{"compound": "cesium (Cs)", "space_group": "#229", "method": "BLYP", "unit-cell volume [Å³]": 248.9, "number of atoms in the cell": 2}
{"compound": "Au2HgSiTe4", "space_group": "#121", "method": "PET-OMat-S (machine-learned potential)", "cell volume V (16 atoms) [Å³]": 511.3}